DFT results

- HfZrN2 (space group P4/mmm): r²SCAN transport spin polarisation P_t (negative for minority spin) 0.00 %, lowest intraband plasma frequency over all polarization directions 8.96 eV, maximum plasma frequency over all directions 9.06 eV, ρ × λ 6.7 10⁻¹⁶ Ω m², ρλ along the best axis 6.6 10⁻¹⁶ Ω m², (ρλ)_max (worst axis) 6.7 10⁻¹⁶ Ω m²
- NiU3O10 (space group P-1, triclinic): r2SCAN+U magnetic moment 0.00 μ_B/atom
- Co5Ni (space group P-62m, hexagonal), neutral Co monovacancy (next to 10 Co and 2 Ni), 36-atom simulation cell: GGA-PBEsol mean radial displacement of the defect's first coordination shell (positive outward) -0.020 Å, displacement d_max of the most displaced host atom 0.036 Å
- Mg2HfZrAu4 (space group P4/mmm, tetragonal): DFT-LDA ΔH_f -0.64 eV per atom